First-principles data

- HfTa2N3 (P-3m1): AM05 volume of the conventional unit cell (6 atoms) 64.10 Å³
- SrHg2GeF6 (Fm-3m): DFT (r2SCAN) volume of the conventional unit cell (Z = 4) 676.0 Å³, volume per atom 16.90 Å³